Computed values

formula & functional & remark & result & observed \\
\hline
anti-ThCr2Si2-type La2BiO2 (103)/cubic Rb2Te (110) Schottky contact & r²SCAN+rVV10 with HSE06 band edges & this method failed a lab check: a barrier's change between two metals on one substrate & n-type SBH 0.704 eV; p-type SBH 1.82 eV & - \\
GaAs (110) contacted by Cu & r²SCAN with HSE06 band edges & this method failed a lab check: a barrier's change between two contacts on one III–V crystal; this method failed a lab check: a barrier's change between two nitrides or other such compounds on Si or Ge & n-type SBH 0.59 eV; p-type SBH 0.63 eV & Cu on GaAs: Schottky barrier for electrons 0.85 eV (single crystal, (100) face, n-type, clean surface, I/V), Schottky barrier for holes 0.45 eV (p-type, I-V) \\
Ir(111) on Hf-ended SrHfO3(010) (orthorhombic perovskite structure) & r²SCAN+rVV10 with HSE06 band edges & - & n-type SBH 3.07 eV & - \\
GaP (001) contacted by Cr3Ge & r²SCAN with HSE06 band edges & this method failed its lab check & n-type SBH 1.19 eV; p-type SBH 1.05 eV & - \\
Cmcm ZrTe5(010) on P63/mmc InSe(0001) & r²SCAN+rVV10 with HSE06 band edges & this method failed a lab check: a barrier's change between two metals on one substrate & n-type SBH 0.10 eV; p-type SBH 1.02 eV & - \\
cubic ThN (110)/orthorhombic BaAu2P4 (001) Schottky contact & r²SCAN+rVV10 with HSE06 band edges & this method failed a lab check: a barrier's change between two metals on one substrate & n-type SBH 0.567 eV; p-type SBH 0.200 eV & - \\
AlGaSb2 (110) contacted by Zr & r²SCAN with HSE06 band edges & this method failed a lab check: a barrier's change between two contacts on one III–V crystal; this method failed a lab check: a barrier's change between two nitrides or other such compounds on Si or Ge & n-type SBH 0.46 eV; p-type SBH 0.38 eV & - \\
monolayer ZrS3 in contact with 1T-TaSe2 & r²SCAN+rVV10 with HSE06 band edges & this method failed a lab check: a barrier's change between two contacts, against spectra & n-type SBH 0.421 eV; p-type SBH 1.60 eV & - \\
Pnnm NiSb2(101) on P21/c As2Se3(010) & r²SCAN+rVV10 with HSE06 band edges & this method failed a lab check: a barrier's change between two metals on one substrate & n-type SBH 0.978 eV; p-type SBH 0.987 eV & - \\
c-BN (001) contacted by MoSi2 & r²SCAN with HSE06 band edges & this method failed its lab check & n-type SBH 2.97 eV; p-type SBH 2.81 eV & - \\
wurtzite-structured AlN (10−10) with a Sr (111) overlayer & r²SCAN+rVV10 with HSE06 band edges & - & n-type SBH 2.23 eV & - \\
N-terminated diamond (111) contacted by YTe & r²SCAN with HSE06 band edges & this method failed its lab check & n-type SBH 0.58 eV; p-type SBH 4.72 eV & - \\
Si (110) contacted by MoPt2Si3 & r²SCAN with HSE06 band edges & this method failed its lab check & n-type SBH 0.76 eV; p-type SBH 0.36 eV & - \\
CuAl2 on Ge(001) & r²SCAN with HSE06 band edges & this method failed its lab check & n-type SBH 0.56 eV; p-type SBH 0.10 eV & - \\
Im-3m Fe(100) on I4/mmm Sr2TiO4(001) & r²SCAN+rVV10 with HSE06 band edges & this method failed a lab check: a barrier's change between two metals on one substrate & n-type SBH 0.141 eV; p-type SBH 3.39 eV & - \\
P63/mmc Hf(0001) on P-4m2 CdZnTe2(100) [zincblende (110)] & r²SCAN+rVV10 with HSE06 band edges & this method failed a lab check: a barrier's change between two metals on one substrate & n-type SBH 0.311 eV; p-type SBH 1.22 eV & - \\